Computed values

r2SCAN predicts that Mg2GaSbO6 (R3) has a quadrupole coupling size (Sb) of 19.8 MHz and a highest NQR line (Sb) of 5.95 MHz.
r2SCAN+rVV10 gives CsLi2(NH2)3 (Cmcm) a quadrupole coupling size (Li) of 0.206 MHz and a highest NQR line (Li) of 0.106 MHz.
r2SCAN+rVV10 predicts that La4BiNSe2 (Cmcm) has a quadrupole coupling size (N) of 0.543 MHz, a highest NQR line (N) of 0.429 MHz, a field gradient Vzz (Se) of 1.88 ×10²¹ V/m² and a field gradient's asymmetry (Se) of 0.67.
r2SCAN+U predicts that tetragonal La2CoO4 (I4/mmm) has a quadrupole coupling size (Co) of 114 MHz and a highest NQR line (Co) of 24.5 MHz.
r2SCAN+rVV10 gives Ba2MgCl6 (P2_1/c) a quadrupole coupling size (Mg) of 3.36 MHz and a highest NQR line (Mg) of 0.922 MHz.
r2SCAN predicts that Sc2Pt2In (Immm) has a quadrupole coupling size (In) of 424 MHz and a highest NQR line (In) of 69.5 MHz.
r2SCAN+U gives UGeCl6 (R-3) a quadrupole coupling size (Cl) of 17.6 MHz and a highest NQR line (Cl) of 8.97 MHz.
r2SCAN gives ScTi2Ta (P4/mmm) a quadrupole coupling size (Ti) of 11.4 MHz, a highest NQR line (Ti) of 2.45 MHz, a field gradient Vzz (Ta) of 14.6 ×10²¹ V/m², a field gradient's asymmetry (Ta) of 0.00, a quadrupole coupling size (Ta) of 1119 MHz and a highest NQR line (Ta) of 240 MHz.
r2SCAN+U gives CaCrP2O7 (P-1) a quadrupole coupling size (Cr) of 15.2 MHz and a highest NQR line (Cr) of 7.61 MHz.
r2SCAN+U gives NiSbBO5 (C2/c) a quadrupole coupling size (Sb) of 72.4 MHz, a highest NQR line (Sb) of 19.2 MHz, a field gradient Vzz (B) of 0.21 ×10²¹ V/m², a field gradient's asymmetry (B) of 0.34, a quadrupole coupling size (B) of 0.206 MHz and a highest NQR line (B) of 0.105 MHz.
r2SCAN predicts that Ca2Au3ZnSi4 (P-4m2) has a quadrupole coupling size (Zn) of 10.1 MHz and a highest NQR line (Zn) of 3.03 MHz.
r2SCAN gives ScVPt2Sn2 (Pmn2_1) a quadrupole coupling size (V) of 1.34 MHz and a highest NQR line (V) of 0.264 MHz.
r2SCAN predicts that RbNaZn3O4 (Cm) has a quadrupole coupling size (Na) of 5.49 MHz and a highest NQR line (Na) of 2.89 MHz.
r2SCAN predicts that Sc2RuZnC (P4/mmm) has a quadrupole coupling size (Ru) of 264 MHz, a highest NQR line (Ru) of 79.3 MHz, a field gradient Vzz (Zn) of -1.44 ×10²¹ V/m², a field gradient's asymmetry (Zn) of 0.00, a quadrupole coupling size (Zn) of 4.24 MHz and a highest NQR line (Zn) of 1.27 MHz.
r2SCAN predicts that TiNiGa (P-62m) has a quadrupole coupling size (Ga) of 19.1 MHz and a highest NQR line (Ga) of 9.62 MHz.
r2SCAN gives Y3Mg2Pd2 (Cmmm) a quadrupole coupling size (Pd) of 151 MHz and a highest NQR line (Pd) of 40.5 MHz.
r2SCAN gives La2ZnPtO6 (P2_1/c) a quadrupole coupling size (Zn) of 1.81 MHz and a highest NQR line (Zn) of 0.532 MHz.
r2SCAN predicts that ZrPtCuSi2 (I-4m2) has a quadrupole coupling size (Cu) of 9.23 MHz and a highest NQR line (Cu) of 4.61 MHz.
r2SCAN+rVV10 gives Rb2Na3InI6 (C2/m) a quadrupole coupling size (In) of 22.5 MHz and a highest NQR line (In) of 3.75 MHz.
r2SCAN+rVV10 gives MnNbTe4 (P2/m) a quadrupole coupling size (Nb) of 47.1 MHz and a highest NQR line (Nb) of 7.74 MHz.
r2SCAN gives CaCu8Zn4 (I4/mmm) a quadrupole coupling size (Zn) of 9.03 MHz and a highest NQR line (Zn) of 2.41 MHz.
r2SCAN+rVV10 gives MnMoSe4 (Cm) a quadrupole coupling size (Mo) of 3.76 MHz and a highest NQR line (Mo) of 1.01 MHz.
r2SCAN predicts that MnZr2N3 (Immm) has a quadrupole coupling size (Zr) of 22.4 MHz and a highest NQR line (Zr) of 6.69 MHz.
r2SCAN gives Mg3ZnIn (C2/m) a quadrupole coupling size (In) of 102 MHz and a highest NQR line (In) of 16.9 MHz.
r2SCAN predicts that SrCu2ZnAl (Imm2) has a quadrupole coupling size (Zn) of 10.9 MHz, a highest NQR line (Zn) of 3.26 MHz, a field gradient Vzz (Al) of -1.18 ×10²¹ V/m², a field gradient's asymmetry (Al) of 0.22, a quadrupole coupling size (Al) of 4.19 MHz and a highest NQR line (Al) of 1.24 MHz.
r2SCAN+rVV10 gives C5H5NICl (P-1) a quadrupole coupling size (I) of 87.0 MHz, a highest NQR line (I) of 25.9 MHz, a field gradient Vzz (Cl) of 37.1 ×10²¹ V/m², a field gradient's asymmetry (Cl) of 0.12, a quadrupole coupling size (Cl) of 73.3 MHz and a highest NQR line (Cl) of 36.7 MHz.
r2SCAN gives Sr2CaPt7B2 (R-3m) a quadrupole coupling size (Ca) of 3.52 MHz, a highest NQR line (Ca) of 0.754 MHz and a field gradient's asymmetry (B) of 0.00.
r2SCAN predicts that Sc2PdIn (P4/mmm) has a quadrupole coupling size (Pd) of 46.6 MHz, a highest NQR line (Pd) of 14.0 MHz, a field gradient Vzz (In) of 0.55 ×10²¹ V/m², a field gradient's asymmetry (In) of 0.00, a quadrupole coupling size (In) of 10.2 MHz and a highest NQR line (In) of 1.70 MHz.
r2SCAN predicts that Ba2Pt4Zn3Ge (P-4m2) has a quadrupole coupling size (Ge) of 14.9 MHz and a highest NQR line (Ge) of 2.48 MHz.
r2SCAN gives MgAl (Cmcm) a quadrupole coupling size (Al) of 4.79 MHz and a highest NQR line (Al) of 1.41 MHz.
r2SCAN gives Ba2LaPaO6 (P21/c) a quadrupole coupling size (La) of 18.6 MHz, a highest NQR line (La) of 3.90 MHz, a field gradient Vzz (Pa) of 9.45 ×10²¹ V/m² and a field gradient's asymmetry (Pa) of 0.74.
r2SCAN+U predicts that CaMnSiO4 (Cmcm) has a quadrupole coupling size (Mn) of 62.1 MHz, a highest NQR line (Mn) of 17.1 MHz, a field gradient Vzz (Si) of 1.34 ×10²¹ V/m² and a field gradient's asymmetry (Si) of 0.71.